Simulation summary

At the PBEsol level, Mn5Mo intermetallic [C2/m, no. 12] shows a unit cell volume (12 atoms) of 137.4 Å³.
According to PBE, Cs2PtF6 (cesium platinum fluoride) [P-3m1, no. 164] has a unit cell volume (9 atoms) of 183.8 Å³ and a volume per atom of 20.42 Å³.
According to r²SCAN, BaCO3 [R3m, no. 160] has a unit cell volume (hexagonal axes, Z = 3) of 224.7 Å³ and a volume per atom of 14.98 Å³.
At the PBEsol level, HfCo2B2 (hafnium cobalt boride) [I4/mmm, no. 139] shows a unit cell volume of 98.93 Å³, a number of atoms in the cell of 10 and a volume per atom of 9.893 Å³.
According to r2SCAN+rVV10, P4O6S4 [I-4c2, no. 120] has a unit cell volume of 1062 Å³ and a number of atoms in the cell of 56.
At the PBE level, Al5PAs2Sb2 [Imm2, no. 44] shows a unit cell volume of 508.4 Å³ and a number of atoms in the cell of 20.
At the SevenNet-l3i5+D3(BJ) (machine-learned potential) level, KRbPdO2 [C2/m] shows a unit cell volume of 346.7 Å³ and a number of atoms in the cell of 20.
According to LDA, MgPb3O4 (magnesium lead oxide) [I4mm, no. 107] has a unit cell volume of 288.0 Å³ and a number of formula units Z of 2.
According to r²SCAN, NpZnGe2 (neptunium zinc germanide) [P4/mmm, no. 123] has a unit cell volume of 76.64 Å³ and a number of atoms in the cell of 4.
At the PBEsol level, Nb5Fe intermetallic [P4/mmm, no. 123] shows a unit cell volume of 97.83 Å³, a number of formula units Z of 1 and a volume per atom of 16.30 Å³.
At the r2SCAN+D3(BJ) level, NiNb2S4Se2 [C2/m, no. 12] shows a unit cell volume (18 atoms) of 353.2 Å³ and a volume per atom of 19.62 Å³.
At the r²SCAN level, GeSi3C3Sn [Amm2] shows a unit cell volume (16 atoms) of 224.4 Å³.